First-principles data

compound; space group; functional; remark; result
Ba5Ta4O15; P-3m1; HSEsol; -; "unit cell volume 334.8 Å³; number of formula units Z 1"
Ba2Cr3NiAs4; P-1; r2SCAN; -; "unit cell volume 449.4 Å³; number of formula units Z 2; volume per atom 22.47 Å³"
Hf6Hg4C5; R-3m; r2SCAN; -; "unit cell volume (hexagonal axes) 710.5 Å³; number of atoms in the cell 45"
AgBiS; Pnma; PET-OMat-S (machine-learned potential); -; "unit cell volume 348.2 Å³; number of formula units Z 4"
Hf4CN3; C2/m; PET-OMat-S (machine-learned potential); -; "unit cell volume 190.3 Å³; number of formula units Z 2"
Zr5TiN6; P-3m1; r2SCAN+rVV10; -; unit cell volume (12 atoms) 138.9 Å³
CaSiSeO6; P312; r2SCAN; -; "unit cell volume 99.37 Å³; number of formula units Z 1; volume per atom 11.04 Å³"
Sr2SnO4; Cmce; rigid-ion Morse (force field); doubtful; unit cell volume (Z = 4) 420.7 Å³
elpasolite Cs2KGaF6; -; PET-OMAD-S (machine-learned potential); -; "unit cell volume (40 atoms) 716.4 Å³; volume per atom 17.91 Å³"
Si2GeO6; C222; SevenNet-l3i5+D3(BJ) (machine-learned potential); -; "unit cell volume 264.2 Å³; number of atoms in the cell 18; volume per atom 14.68 Å³"
ZrO2; C2/m; rigid-ion Morse (force field); -; "unit cell volume 266.0 Å³; number of atoms in the cell 18"
TiSiC2; P3m1; WC; -; "unit cell volume 46.73 Å³; number of atoms in the cell 4; volume per atom 11.68 Å³"
Co(BC4N4)2·2H2O; C2; r2SCAN+rVV10; -; "unit cell volume 1333 Å³; number of formula units Z 4"
Ga2ScAsS3; Cm; SevenNet-0 (machine-learned potential); -; unit cell volume (Z = 2) 350.2 Å³
Pt4Ni3PdSi4; I-42m; PBEsol; -; "unit cell volume 312.0 Å³; number of formula units Z 2"
TaNiPt; Pbcm; r2SCAN; -; "unit cell volume 175.9 Å³; number of formula units Z 4"